1. MnCo2Sn [Fm-3m]: DFT-PBEsol volume of the conventional unit cell (16 atoms) 205.4 Å³
2. EuLaBa10 [I4/mmm]: DFT-HSE06 volume of the conventional unit cell 1499 Å³, number of formula units Z 2
3. Zr3Hg [Pm-3n]: DFT-r2SCAN volume of the conventional unit cell (8 atoms) 174.2 Å³
4. Ta [Fm-3m]: PET-OMAD-S (machine-learned potential) volume of the conventional unit cell 72.66 Å³, number of atoms in the cell 4